First-principles data

CsTaS3 in P63/mmc; r²SCAN with spin-orbit coupling; signed inversion gap at the r2SCAN level (positive if normal, negative if inverted) 0.07 eV